DFT results

When monoclinic TiMnLi4O6 (C2) is calculated with r2SCAN+U, the shear modulus is 82.4 GPa, the Young's modulus is 201 GPa, the Poisson ratio is 0.22, the density is 3.67 g/cm³, the hydrostatic bulk modulus is 118 GPa and the universal anisotropy index is 0.97.
We ran r2SCAN on tetragonal AlPt7Si2 (I4/mmm) and found that its shear modulus is 78.4 GPa, its Young's modulus is 212 GPa, its Poisson ratio is 0.35, its density is 15.9 g/cm³, its hydrostatic bulk modulus is 235 GPa and its universal anisotropy index is 0.49.
We ran r2SCAN on VNi4Ga3 (P4/mmm) and found that its shear modulus is 56.1 GPa, its Young's modulus is 152 GPa, its Poisson ratio is 0.36, its density is 8.58 g/cm³, its hydrostatic bulk modulus is 181 GPa and its universal anisotropy index is 4.6.
We ran r2SCAN+rVV10 on hexagonal BeZn3Te4 (P63mc) and found that its shear modulus is 28 GPa and its Young's modulus is 72 GPa.